Simulation summary

With DFT (r2SCAN), we obtain for tetragonal Ga₄IrNi₃ (space group I4/mmm, No. 139) an electron occupation of the 4p subshell per gallium atom of 2.3 and a centroid of the occupied Ga 4p PDOS (E_F = 0) of -5.01 eV. With r²SCAN + SOC, we obtain for C12H8Ca2O6 (space group P21/c) a valence-band spin splitting of 0.00 meV, a k-linear spin-splitting coefficient of the valence band of 0.00 eV Å, a conduction-band spin splitting of 0.00 meV and a spin-splitting parameter α of the conduction band of 0.00 eV Å. With r²SCAN + SOC, we obtain for p-type carriers in tetragonal Bi₂Ba₄O (space group I4mm, No. 107) (remark: The undoped crystal's own electrons and holes change the coefficient by 10 μV/K or more up to 10¹⁸ per cm³ at 600 K and up to 10¹⁹ at 900 K, and the second set's often at heavier doping and lower temperature too. Those values hang on the gap, and on giving electrons and holes the same relaxation time. r2SCAN usually makes a gap too narrow. HSE06 gives these bands a gap of 0.49 eV) a 600 K Seebeck coefficient when doped to 1e+18 carriers per cubic centimeter of 346 uV/K, a 600 K Seebeck coefficient when doped to 1e+19 carriers per cubic centimeter of 237 uV/K and a 600 K Seebeck coefficient when doped to 1e+20 carriers per cubic centimeter of 83 uV/K. Calculations on orthorhombic ordered In₀.₆Ga₀.₄P (space group Imm2, No. 44) with DFT-PBEsol yield a volume per atom of 23.1 Å^3/atom. With DFT (r2SCAN), we obtain for L11 silver antimony telluride a root-mean-square band velocity at E_F of 5.10 10⁵ m/s, an ω_p (E ∥ a) of 2.39 eV, a plasma frequency ω_p along b of 2.39 eV and a Drude plasma frequency for E ∥ c of 2.38 eV. Calculations on tetragonal Ga₂Ir₂Mg (space group P4/mbm, No. 127) with DFT (r2SCAN) yield an absorptive part ε_2 of the interband dielectric function averaged from 800 to 2500 nm of 21. With r²SCAN-L, we obtain for tetragonal Al₅Zn₃Sr₂ (space group P-4m2, No. 115) a volume per atom of 20.8 Å^3/atom. With DFT (r2SCAN), we obtain for Hf4CS5 (space group C2/m) an absorption cross section per unit volume of a small sphere in water from 400 to 700 nm of 12 μm²/μm³ and an absorption cross section per unit volume of a small sphere in water from 700 to 1350 nm of 6.7 μm²/μm³. With DFT (r2SCAN), we obtain for HfAl (space group Pnma) a magnetic moment of 0.00 Bohr magnetons per atom. Calculations on a copper-on-silicon substitution in orthorhombic disilicon dinitride oxide (space group Cmc2₁, No. 36) with r²SCAN with HSE06 band edges yield an emission FWHM at 300 K for electron capture in charge state -1 of 0.63 eV. Calculations on Sc4Co2In5 (space group P2/m) with DFT (r2SCAN) yield a mean-field ordering temperature of 750 K and a Curie-Weiss temperature θ_CW of 750 K. Calculations on a film of sodium(100) (Im-3m) on Co₂FeAl(110) (Fm-3m), lattice match 3 with r²SCAN+rVV10 yield a work of interfacial separation of 1.31 J m-2, a shortest nearest-neighbour distance across the interface of 2.81 angstrom and a work function of Na minus that of Co₂FeAl of -2.19 eV.